Calculated properties

According to r²SCAN+rVV10, the cesium iron gallium sulfide Cs2FeGaS4 (C2, no. 5) has a net moment of 0.00 μB per atom.